Calculated properties

## cubic beryllium polonide (BePo) (F-43m, no. 216)
the study of doping limits (r2SCAN, against HSE06's band edges) results
n-type doping limit below the conduction-band bottom: 0.96 eV
p-type doping limit above the valence-band top: -0.90 eV

## orthorhombic Zn2AlO2N (Cmc21, no. 36)
the study of doping limits (r2SCAN+rVV10, against HSE06's band edges) results
n-type doping limit below the conduction-band bottom: 0.33 eV
p-type doping limit above the valence-band top: 1.89 eV

## monoclinic Bi3AsSe3 (P21/m, no. 11)
the study of doping limits (r2SCAN+rVV10, against HSE06's band edges) results
n-type doping limit below the conduction-band bottom: -0.19 eV
p-type doping limit above the valence-band top: 0.56 eV

## tetragonal CuGa3As2Te2 (P-4m2, no. 115)
the study of doping limits (r2SCAN+rVV10, against HSE06's band edges) results
n-type doping limit below the conduction-band bottom: 0.41 eV
p-type doping limit above the valence-band top: -0.41 eV

## BaNiO2 (Pnma)
the study of doping limits (r2SCAN+rVV10, against HSE06's band edges) results
n-type doping limit below the conduction-band bottom: 0.93 eV

## monoclinic Li2Mg5Ga4Te12 (Pc, no. 7)
the study of doping limits (r2SCAN, against HSE06's band edges) results
n-type doping limit below the conduction-band bottom: 0.91 eV
p-type doping limit above the valence-band top: 0.83 eV
lower doping limit: 0.83 eV

## triclinic NaSiSe2 (P-1, no. 2)
the study of doping limits (r2SCAN+rVV10, against HSE06's band edges) results
n-type doping limit below the conduction-band bottom: 0.37 eV
p-type doping limit above the valence-band top: 0.67 eV
lower doping limit: 0.37 eV

## CsAuSnSe3 (C2/m)
the study of doping limits (r2SCAN+rVV10, against HSE06's band edges) results
n-type doping limit below the conduction-band bottom: 0.22 eV